DFT results

At the dielectric-dependent PBE0 level, 4H-SiC with an amorphous Si₀.₆Nb₀.₄O₂.₂ overlayer (remark: a learned potential made the glass) shows a calculated insulator gap of 6.666 eV.

At the dielectric-dependent PBE0 level, amorphous AlLuO3 on InAs (remark: a learned potential made the glass; this method failed its lab check) shows a calculated insulator gap of 6.397 eV.